Rh/GaSb(001) interface by r²SCAN with HSE06 band edges (remark: this method failed a lab check: a barrier's change between two contacts on one III–V crystal; this method failed a lab check: a barrier's change between two nitrides or other such compounds on Si or Ge) => electron Schottky barrier 0.43 eV, hole Schottky barrier 0.11 eV
Ba2Nb5O9(001) contact on KNdTe2(10-14) by r²SCAN+rVV10 with HSE06 band edges (remark: this method failed a lab check: a barrier's change between two metals on one substrate; 4f levels left out) => electron Schottky barrier 1.08 eV, hole Schottky barrier 0.51 eV
ZrNi2Ga/AlP(001) interface by r²SCAN with HSE06 band edges (remark: this method failed its lab check) => electron Schottky barrier 0.53 eV, hole Schottky barrier 1.73 eV
Al(111) contact on Cs2SnCl6(111) by r²SCAN+rVV10 with HSE06 band edges (remark: this method failed a lab check: a barrier's change between two metals on one substrate) => electron Schottky barrier 0.27 eV, hole Schottky barrier 3.65 eV
Sb on GaSb(001) by r²SCAN with HSE06 band edges (remark: this method failed a lab check: a barrier's change between two contacts on one III–V crystal; this method failed a lab check: a barrier's change between two nitrides or other such compounds on Si or Ge) => electron Schottky barrier 0.239 eV, hole Schottky barrier 0.299 eV [measured: Sb on GaSb: Schottky barrier for electrons = 0.42 eV (300 K, n-type; average where reported values spread)]
Zn(0001) bonded to anatase-type TiO2(101) by r²SCAN+rVV10 with HSE06 band edges => electron Schottky barrier 0.12 eV
hexagonal Co(0001) contact on cubic CuI(110) by r²SCAN+rVV10 with HSE06 band edges (remark: this method failed a lab check: a barrier's change between two metals on one substrate) => electron Schottky barrier 1.36 eV, hole Schottky barrier 1.19 eV
Im-3m Nb(110) on R-3c CaCO3(0001) by r²SCAN+rVV10 with HSE06 band edges (remark: this method failed a lab check: a barrier's change between two metals on one substrate) => electron Schottky barrier 2.38 eV, hole Schottky barrier 4.75 eV